| Formula | Symmetry | Functional | Result |
|---|---|---|---|
| V5Zn | No. 65 | HSE06 | cell volume (Z = 2) 159.0 Å³ |
| SnGe | I-4m2 | GFN1-xTB (tight binding) | unit-cell volume 80.05 Å³; number of formula units Z 2; volume per atom 20.01 Å³ |
| MoRu | No. 221 | PET-OMat-S (machine-learned potential) | volume of the conventional unit cell 30.10 Å³; number of formula units Z 1 |
| HfZr2TiO8 | No. 21 | MACE-MPA-0 (machine-learned potential) | unit cell volume (24 atoms) 336.3 Å³ |
| Cu4SiAsSe4 | No. 82 | r²SCAN | unit-cell volume (Z = 2) 406.6 Å³ |
| 24R-zinc sulfide | - | CHGNet 0.3.0+D3(BJ) (machine-learned potential) | unit cell volume (hexagonal axes, Z = 24) 938.7 Å³ |
| Rb2NaP | P63/mmc | r²SCAN | volume of the unit cell 271.1 Å³; number of atoms in the cell 8 |
| Be2AlNi3 | P-3m1 | SevenNet-0 (machine-learned potential) | volume of the unit cell 60.06 Å³; number of formula units Z 1; volume per atom 10.01 Å³ |